Calculated properties

Cu₂TiTe₃ (C2/m) / r2SCAN / fraction of incident sunlight absorbed by an opaque specimen: 58 % / visible light transmittance of a 10 nm film: 31 % / hyperbolic spectral bandwidth Δ(ħω): 0.00 eV / avg. Im ε_inter for λ from 800 to 2500 nm: 11
ordered Ta₀.₅Nb₀.₅C (R3m) / r2SCAN / fraction of incident sunlight absorbed by an opaque specimen: 45 % / visible light transmittance of a 10 nm film: 16 % / hyperbolic spectral bandwidth Δ(ħω): 0.00 eV / avg. Im ε_inter for λ from 800 to 2500 nm: 19
ordered Hf₀.₅Ti₀.₅AsTe (Imm2) / r2SCAN / fraction of incident sunlight absorbed by an opaque specimen: 49 % / visible light transmittance of a 10 nm film: 26 % / hyperbolic spectral bandwidth Δ(ħω): 0.00 eV / avg. Im ε_inter for λ from 800 to 2500 nm: 29